Simulation summary

We ran hybrid DFT (HSE06) on K2MnI2Br4 (space group C2/m) and found that its calculated band gap in one spin channel is 3.56 eV.
When CsPdPu2S4 (space group Cmcm) is calculated with hybrid DFT (HSE06), the calculated band gap in one spin channel is 2.25 eV.